We ran r2SCAN meta-GGA on GeIn$_{2}$O$_{6}$Zn (R3) and found that its main Raman peak position is 213 cm⁻¹, its percent area of the most intense Raman band is 20, its scattering efficiency of the strongest Raman line is 46 ×10⁻⁹ per cm per sr, its Raman scattering efficiency integrated over the whole spectrum is 230 ×10⁻⁹ per cm per sr and its mean optical dielectric constant is 4.30.
When BiScTe$_{3}$ (P2$_{1}$/m) is calculated with r2SCAN+rVV10, the volume per atom is 33.6 A^3/atom.
We ran r2SCAN meta-GGA on Mg2NiRh (Fm-3m) and found that its G is 60.6 GPa, its modulus of elasticity in tension is 155 GPa, its ν is 0.28, its ρ$_{calc}$ is 6.15 g/cm³, its bulk modulus under hydrostatic loading is 115 GPa and its universal anisotropic index is 0.65.
We ran r2SCAN+rVV10 on AtGdSe (Pmmn) and found that its magnetization M is 0.00 Bohr magnetons per atom.
We ran r2SCAN meta-GGA on GeRhSc (P4/nmm) and found that its shortest Rh–Ge bond length is 2.54 Å and its shortest Sc–Rh bond length is 2.84 Å.
We ran r2SCAN + spin-orbit coupling on conduction electrons in BaLi$_{2}$Si (Pmmn) (remark: The undoped crystal's own electrons and holes change the coefficient by 10 μV/K or more up to 10²⁰ per cm³ at 300 K, up to 10²⁰ at 600 K and up to 10²⁰ at 900 K, and the second set's often at heavier doping and lower temperature too. Those values, of which some even have their sign reversed, hang on the overlap, and on giving electrons and holes the same relaxation time. r2SCAN can close a real gap. HSE06 gives these bands no gap) and found that its Seebeck coefficient α for a doping density of 1e+18/cm³ at 600 K is 13 μV K⁻¹, its Seebeck coefficient α for a doping density of 1e+19/cm³ at 600 K is 11 μV K⁻¹, its Seebeck coefficient α for a doping density of 1e+20/cm³ at 600 K is -8 μV K⁻¹ and its Seebeck coefficient α for a doping density of 1e+21/cm³ at 600 K is -47 μV K⁻¹.
We ran r2SCAN+rVV10 shifted to the HSE06 gap on BiMgSbSr$_{2}$ (Cmc2$_{1}$) and found that its calculated onset–gap separation (E$_{onset}$ − E$_{gap}$) is 0.31 eV, its photon energy hν at the 10 per micron onset of direct absorption is 2.25 eV, its optical absorption coefficient for vertical transitions at a wavelength of 589 nm is 5.4 per μm and its theoretical maximum power conversion efficiency of a 0.5 μm thick solar cell from direct absorption is 23.5 %.
When the (21-31) surface of In3AlO6 (R-3) is calculated with r2SCAN meta-GGA (remark: may be polar), the surface formation energy is 1.32 J/m2.
We ran SevenNet-l3i5 (machine-learned potential) on a (1 0 0)-oriented CS$_{3}$Sc$_{4}$ surface (I4/mmm) (7.6 Å film) and found that its surface formation energy is 0.56 J/m2.
When KCrP2S7 (C2) is calculated with r2SCAN meta-GGA, the G is 12.0 GPa, the modulus of elasticity in tension is 30.2 GPa, the ν is 0.26, the ρ$_{calc}$ is 2.37 g/cm³, the bulk modulus under hydrostatic loading is 18.2 GPa and the universal anisotropic index is 3.5.
We ran r2SCAN+rVV10 on super-Cmcm indium antimonide and found that its plasma frequency along the a axis is 7.24 eV, its plasma frequency ω$_{p}$ along b is 6.66 eV, its c-axis plasma frequency is 3.55 eV and its plasma frequency maximized over polarization directions is 7.24 eV.
We ran r2SCAN+rVV10 on Br$_{9}$Cs$_{3}$Sc$_{2}$ (P6$_{3}$/mmc) and found that its calculated direct band gap is 3.27 eV.
When NdN (Fm-3m) is calculated with r2SCAN meta-GGA, the a is 5.156 Å. As measured, it has a = 5.132 Å (B1).
When I41/a BaWO4(001) on Pnma LaYO3(100) is calculated with r2SCAN+rVV10, the work of separation is 0.97 J/m2, the minimum atom–atom distance between film and substrate is 2.39 Å and the interface dipole is 0.05 eV.
We ran r2SCAN meta-GGA on Ag$_{2}$Cu$_{4}$Y$_{3}$ (C2/m) and found that its bare intraband plasma frequency ħω_p is 4.66 eV, its lowest principal unscreened plasma frequency is 3.62 eV, its position of the lowest plasmon resonance is 5.06 eV, its plasmonic quality factor −ε$_{1}$/ε$_{2}$ at 633 nm is 1.4, its solar absorptance α$_{s}$ (opaque) is 30 % and its daylight transmittance of a 10 nm film is 46 %.
When ordered NiSe$_{0.25}$S$_{0.75}$ (P-6m2) (double counting: fixed, bands: r2scan, kelvin: 600) is calculated with r2SCAN+DMFT at 600 K with a fixed double counting, the spectral weight on magnetic ions normalised to the total at the poorer edge of the DMFT energy gap, assigned 0 if there is no gap or a broad band sets it is 0.00 %.
We ran r2SCAN with HSE06 band edges on the $\mathrm{P_{Ge}}$ defect in GeNbRh (F-43m) (remark: further charges may be stable) and found that its (0/+) defect level above the top of the valence band is 1.34 eV and its (0/+) defect level below the bottom of the conduction band is 0.00 eV.
When KTlAl2I8 (R-3) is calculated with r2SCAN+rVV10, the average QTAIM atomic volume of K is 27.8 Å3, the average QTAIM atomic volume of Tl is 34.4 Å3, the average QTAIM atomic volume of Al is 6.7 Å3 and the average QTAIM atomic volume of I is 54.3 Å3.
When Y$_{2}$Zn$_{17}$ (R-3m) (+2.4% biaxial strain in the (0001) plane) is calculated with optB86b-vdW, the density of states N(E) averaged over approximately E$_{F}$ ± 0.4 eV is 0.267 states/eV per atom, the energy difference ΔE with respect to the unstrained lattice is 9.792 meV/atom and the avg. in-plane stress (+ = tension) is 4.243 GPa.
We ran r2SCAN meta-GGA on FeMn (Imma) and found that its average QTAIM atomic volume of Mn is 12.4 Å3 and its average QTAIM atomic volume of Fe is 13.2 Å3.
When K2CdPbO4 (P2/m) is calculated with GGA-PBEsol, the ΔH$_{f}$ is -1.28 eV per atom.
We ran r2SCAN meta-GGA on Al$_{2}$C$_{2}$Cr$_{3}$V (P3m1) and found that its average QTAIM atomic volume of V is 10.2 Å3, its average QTAIM atomic volume of Cr is 11.1 Å3, its average QTAIM atomic volume of Al is 14.4 Å3 and its average QTAIM atomic volume of C is 9.7 Å3.
We ran r2SCAN + spin-orbit coupling on CB electrons in KZn(BH4)Cl2 (#11) and found that its Seebeck coefficient α for a doping density of 1e+18/cm³ at 900 K is -586 μV K⁻¹, its Seebeck coefficient α for a doping density of 1e+19/cm³ at 900 K is -389 μV K⁻¹, its Seebeck coefficient α for a doping density of 1e+20/cm³ at 900 K is -203 μV K⁻¹ and its Seebeck coefficient α for a doping density of 1e+21/cm³ at 900 K is -79 μV K⁻¹.
We ran r2SCAN meta-GGA on FeRh$_{2}$Si (Cmcm) and found that its bare intraband plasma frequency ħω_p is 4.46 eV, its lowest principal unscreened plasma frequency is 3.40 eV, its position of the lowest plasmon resonance is 21.06 eV, its solar absorptance α$_{s}$ (opaque) is 44 %, its daylight transmittance of a 10 nm film is 21 % and its bandwidth of hyperbolic dispersion is 0.00 eV.
We ran r2SCAN+rVV10 on C$_{17}$H$_{15}$BrN$_{2}$O$_{2}$ (P-1) and found that its m$_{e}$* is 25.00 m_0.
When C$_{11}$H$_{12}$N$_{2}$S (P-1) is calculated with r2SCAN+rVV10, the hole mass along an axis tilted 2° from [11−1] is 2.0 m_0 and the hole mass along an axis tilted 11° from [1−1−1] is 38 m_0.
When AsClSe (P2$_{1}$/c) is calculated with r2SCAN+rVV10, the energy above hull (E$_{hull}$) is 17 meV/atom, the E$_{coh}$ per atom is 2.82 eV per atom and the ρ$_{calc}$ is 4.04 g/cm³.
We ran r2SCAN + spin-orbit coupling on rock-salt sodium bromide and found that its SO split-off energy is 0.52 eV, its valence-band spin-splitting energy is 0.00 meV, its valence-band spin-splitting strength α$_{v}$ is 0.00 eV Å, its conduction band spin-splitting energy is 0.00 meV and its conduction-band spin-splitting coefficient α is 0.00 eV Å.
We ran r2SCAN+rVV10 on Pnnm PtGe2(101) on Fm-3m BaO(100) and found that its minimum atom–atom distance between film and substrate is 1.88 Å and its interface dipole is 2.63 eV.
We ran r2SCAN meta-GGA on pyrochlore cadmium pyroantimonate (at 300 K) and found that its third-order force as a percentage of the second-order force for classical thermal displacements is 14, its four-phonon percentage of the total scattering rate of heat-carrying phonons is 14 and its percentage of lattice thermal conductivity from wave-like tunnelling is 8.
We ran r2SCAN+D3(BJ) on F$_{2}$O$_{6}$Sb$_{2}$Ti (P-3m1) and found that its hole conductivity effective mass (directional harmonic mean) is 2.702 m_0.
We ran r2SCAN+rVV10 on Ge$_{2}$Na$_{6}$Se$_{7}$ (C2/c) and found that its ΔH$_{f}$ is -0.99 eV per atom.